First-principles data

| formula | symmetry | theory | unit cell volume (8 atoms) [Å³] |
|---|---|---|---|
| Sc₂AsTe | P6₃/mmc | HSE06 hybrid DFT | 180.7 |